Calculated properties

Within r2SCANh, the calcium zinc tin oxide Ca$_{8}$Zn$_{7}$SnO$_{16}$ (space group #8) is found to have a magnetic moment of 0.0 μB/atom.
Within r²SCAN, Pd2CoNi (space group C2/m) is found to have a magnetic moment of 0.8 μB/atom.
Within r2SCAN+rVV10, the scandium manganese germanide ScMnGe (space group #189) is found to have a magnetic moment of 0.0 μB/atom.
Bi2CuAlS5 (space group Pmm2) was studied in r2SCAN+rVV10, where its magnetic moment equals 0.0 μB/atom.
Within r²SCAN, Ni2GaO4 (space group Fd-3m) is found to have a magnetic moment of 0.4 μB/atom.
intermetallic TiV$_{2}$Co$_{6}$Sn$_{3}$ (space group #71) was studied in mBEEF, where its magnetic moment equals 0.7 μB/atom.
the actinium copper palladium oxide Ac$_{2}$CuPdO$_{6}$ (space group #14) was studied in r2SCAN+U, where its magnetic moment equals 0.0 μB/atom.
ordered Hf$_{0.875}$Ti$_{0.125}$C$_{2}$N$_{4}$ (space group #5) was studied in r2SCANh, where its magnetic moment equals 0.0 μB/atom.
the cesium hafnium iridium antimonide CsHf$_{2}$Ir$_{8}$Sb$_{2}$ (space group #123) was studied in r²SCAN, where its magnetic moment equals 0.0 μB/atom.
intermetallic CaGdHg$_{2}$ (space group #225) was studied in r²SCAN, where its magnetic moment equals 0.0 μB/atom.
NbO(AsO$_{4}$) (space group #33) was studied in r²SCAN, where its magnetic moment equals 0.0 μB/atom.
Within r²SCAN, the cesium rubidium plutonium fluoride CsRb$_{2}$PuF$_{6}$ (space group #14) is found to have a magnetic moment of 0.5 μB/atom.
Ag$_{18}$NiN$_{6}$Se$_{5}$O$_{18}$ (space group #143) was studied in r²SCAN, where its magnetic moment equals 0.0 μB/atom.
Within HSE06, the scandium tungsten oxide Sc$_{2}$WO$_{6}$ (space group #150) is found to have a magnetic moment of 0.0 μB/atom.
the sodium neptunium chloride NaNpCl$_{6}$ (space group #12) was studied in r2SCAN+rVV10, where its magnetic moment equals 0.2 μB/atom.
Within r2SCAN+U, the lithium manganese oxide Li$_{5}$Mn$_{3}$O$_{8}$ (space group #1) is found to have a magnetic moment of 0.0 μB/atom.